Calculated properties

Q: What does MACE-MPA-0 (machine-learned potential) give for cubic IrMnTe (F-43m)?
A: The volume of the unit cell (12 atoms) is 231.0 Å³.

Q: What does PET-MAD-S 1.6 (machine-learned potential) give for BSi2P (I-42d)?
A: The volume of the unit cell (16 atoms) is 242.2 Å³ and the volume per atom is 15.13 Å³.

Task: estimate the r2SCAN result for h-magnesia.
Answer: volume of the unit cell 44.00 Å³ and number of formula units Z 2

Task: estimate the LDA result for BaMn2SbBi (P3m1).
Answer: volume of the unit cell 135.7 Å³, number of atoms in the cell 5 and volume per atom 27.14 Å³

Task: estimate the r²SCAN+rVV10 result for monoclinic As2Ba6Cl3Rh (C2/m).
Answer: volume of the unit cell 832.6 Å³, number of formula units Z 2 and volume per atom 34.69 Å³

Q: What does PBEsol give for GaAlN2 (F-43m)?
A: The volume of the unit cell is 699.0 Å³, the number of atoms in the cell is 64 and the volume per atom is 10.92 Å³.

Q: What does LDA give for 1T-niobium disulphide?
A: The volume of the unit cell is 53.60 Å³ and the number of atoms in the cell is 3.

Q: What does r2SCAN give for cubic perovskite yttrium monoaluminate (Pm-3m)?
A: The volume of the unit cell is 49.90 Å³ and the number of formula units Z is 1.

Q: What does r²SCAN+U give for orthorhombic Co2FeO4 (iron cobaltite) (Imma)?
A: The volume of the unit cell is 283.4 Å³ and the number of atoms in the cell is 28.

Q: What does r²SCAN+U give for monoclinic CrF7NaZr (C2/m)?
A: The volume of the unit cell is 552.0 Å³ and the number of atoms in the cell is 40.

Q: What does PBEsol give for monoclinic GaIn2N6Sc3 (C2/m)?
A: The volume of the unit cell (Z = 2) is 272.2 Å³.

Task: estimate the r2SCAN result for tetragonal MoTa2Ti (P4/mmm).
Answer: volume of the unit cell (Z = 1) 68.48 Å³ and volume per atom 17.12 Å³